Simulation summary

Compound; Space group; System; Theory; Remark; Relative energy vs. the C2/m ordering with 71% heteroatomic pairs [meV atom⁻¹]
CsRbPdSe2; C2/m; C2/m order with 36% unlike pairs; r2SCAN+SOC; doubtful: it includes the strain energy of another functional's geometry; -4.333